DFT results

formula, space group, system, method, remark, result
MgScHfFe, P4mm, "neutral Mg vacancy, 32-atom cell", PBEsol, -, average DOS within approximately ±0.4 eV of the Fermi level 0.851 states/eV per atom; spin polarisation near the Fermi level 4.92 %; cell spin magnetic moment 1.117 μ_B; maximum site-projected spin moment 0.197 μ_B
VPtGa, F-43m, -, r2SCAN, -, volume per atom 16.6 Å³ per atom
Na3MnTi2Te6, C2/m, -, r²SCAN+rVV10, -, average volume of sodium atoms by Bader partitioning 9.9 Å³; average volume of manganese atoms by Bader partitioning 13.6 Å³; average volume of titanium atoms by Bader partitioning 11.7 Å³; average volume of tellurium atoms by Bader partitioning 42.5 Å³
Sc2FePt3Si4, P-4m2, -, r2SCAN, -, zz component of the Sc electric-field-gradient tensor in its principal axis system 2.03 ×10²¹ V/m²; (V_xx − V_yy)/V_zz at the Sc site 0.13; modulus of the scandium nuclear quadrupole coupling e²Qq/h 10.8 MHz; maximum scandium nuclear quadrupole resonance (NQR) frequency 2.31 MHz; zz component of the Fe electric-field-gradient tensor in its principal axis system -1.26 ×10²¹ V/m²
a-Zn0.46In0.32Ga0.22O1.27, -, -, r²SCAN+rVV10, a learned potential made the glass, phonon heat capacity C_v(100 K) in the harmonic approximation 0.201 J g⁻¹ K⁻¹; phonon heat capacity C_v(150 K) in the harmonic approximation 0.288 J g⁻¹ K⁻¹; phonon heat capacity C_v(200 K) in the harmonic approximation 0.354 J g⁻¹ K⁻¹; phonon heat capacity C_v(250 K) in the harmonic approximation 0.402 J g⁻¹ K⁻¹; phonon heat capacity C_v(300 K) in the harmonic approximation 0.436 J g⁻¹ K⁻¹; phonon heat capacity C_v(400 K) in the harmonic approximation 0.479 J g⁻¹ K⁻¹
BaCoP2O7, P-1, -, r²SCAN+U, -, one-dimensional r.m.s. amplitude of vibration of barium atoms at 0 K 0.038 angstrom; one-dimensional r.m.s. amplitude of vibration of cobalt atoms at 0 K 0.044 angstrom; one-dimensional r.m.s. amplitude of vibration of phosphorus atoms at 0 K 0.042 angstrom; one-dimensional r.m.s. amplitude of vibration of oxygen atoms at 0 K 0.060 angstrom
Rb3Ac3HfO8, R-3m, -, r2SCAN, -, theoretical E_g^dir 2.92 eV; theoretical E_g^SOC 2.66 eV
rock-salt lanthanum monosulfide, -, -, SevenNet-0 (machine-learned potential), -, highest zone-center phonon frequency of the computed cell 246.7 1/cm
MnAl2Te4, Pnma, -, r²SCAN+rVV10, -, average net Bader charge per Mn atom 1.03 e; average net Bader charge per Al atom 1.96 e; average net Bader charge per Te atom -1.23 e
YMnNiGe2, I-4m2, -, r2SCAN, "metallic, and in good metals electrons carry most of the heat", K/μ 1.96; longitudinal wave velocity 5.23 km s⁻¹; speed of sound (transverse waves) 2.88 km s⁻¹; average sound velocity 3.21 km s⁻¹; Debye temperature θ_D 373 K; κ_min 0.93 W m-1 K-1
MnGa2Br6Cl2, C2/m, -, r²SCAN+U+rVV10, -, CBM effective mass 0.54 m₀
Cr4Ir3Rh, I4/mmm, -, PET-OMat-S (machine-learned potential), -, formation energy -0.16 eV/atom